Calculated properties

formula & symmetry & system & method & result \\
\hline
BSi2P & I-42d & at 4 GPa & DFT-HSE06 & wavenumber of the lowest-lying optical phonon at the Brillouin zone centre (negative if imaginary) 211.0 cm-1 \\
ZnY2O4 & Cmcm & - & DFT-r2SCAN & wavenumber of the lowest-lying optical phonon at the Brillouin zone centre (negative if imaginary) -99.53 cm-1; average ε_∞ 4.319; static refractive index n(0) averaged over directions 2.078 \\
In3Al2P3As2 & Imm2 & -2% biaxial strain in the (001) plane & PET-MAD-S 1.6 (machine-learned potential) & wavenumber of the lowest-lying optical phonon at the Brillouin zone centre (negative if imaginary) 46.68 cm-1 \\
ordered Si0.5Ge0.5 & R-3m & +3% biaxial strain in the (11-20) plane, other dimensions held & DFT-r2SCAN & wavenumber of the lowest-lying optical phonon at the Brillouin zone centre (negative if imaginary) 61.73 cm-1 \\
CsHI2 & I4/mcm & - & DFT-HSE06 & wavenumber of the lowest-lying optical phonon at the Brillouin zone centre (negative if imaginary) 20.49 cm-1 \\
KRb2TlCl6 & R-3 & - & DFT-HSE06 & wavenumber of the lowest-lying optical phonon at the Brillouin zone centre (negative if imaginary) 38.42 cm-1 \\
AsNO & P32 & on the lattice of PNO & DFT-PBEsol & wavenumber of the lowest-lying optical phonon at the Brillouin zone centre (negative if imaginary) 134.9 cm-1; average ε_∞ 4.856; static refractive index n(0) averaged over directions 2.204; Δn (n_e − n_o) 0.060 \\
In5P4Sb & I-4m2 & - & PET-OMAD-S (machine-learned potential) & wavenumber of the lowest-lying optical phonon at the Brillouin zone centre (negative if imaginary) 39.42 cm-1 \\
YGaAl2N4 & Pmm2 & +1.2% uniaxial strain along [010] & r²SCAN+D3(BJ)-ATM & wavenumber of the lowest-lying optical phonon at the Brillouin zone centre (negative if imaginary) 134.3 cm-1; average ε_∞ 5.407; static refractive index n(0) averaged over directions 2.325 \\
In2AlP2As & I-4m2 & - & DFT-r2SCAN & wavenumber of the lowest-lying optical phonon at the Brillouin zone centre (negative if imaginary) 59.69 cm-1; lattice thermal conductivity at 300 K, averaged over x, y and z 22.59 W/m·K; in-plane (⊥ c) lattice thermal conductivity at 300 K 25.95 W/m·K; isotopically pure lattice thermal conductivity κ_pure at 300 K, averaged over x, y and z 22.63 W/m·K \\
beta-Co2As2O7 & - & at 5 GPa & HISS & wavenumber of the lowest-lying optical phonon at the Brillouin zone centre (negative if imaginary) -429.8 cm-1 \\
Be2Cd2S3Te & R3m & - & DFT-PBEsol & wavenumber of the lowest-lying optical phonon at the Brillouin zone centre (negative if imaginary) 34.28 cm-1 \\